First-principles data

| Formula | Symmetry | Theory | Result |
|---|---|---|---|
| Al6MoO12 | R-3 | DFT-r2SCAN | modulus of elasticity in shear 123 GPa; elastic modulus 314 GPa |
| Sc2GeO2 | I4/mmm | DFT-r2SCAN | modulus of elasticity in shear 25.2 GPa; elastic modulus 69 GPa |
| MgTiPt | P-3m1 | DFT-r2SCAN | modulus of elasticity in shear 49.7 GPa; elastic modulus 131 GPa; Poisson's coefficient ν 0.32; D_calc 8.87 g/cm^3; bulk modulus under hydrostatic loading 118 GPa; AU 0.59 |
| MnPd3Au2 | Cmmm | DFT-r2SCAN | modulus of elasticity in shear 46.5 GPa; elastic modulus 127 GPa; Poisson's coefficient ν 0.37; D_calc 13.5 g/cm^3; bulk modulus under hydrostatic loading 157 GPa; AU 1.7 |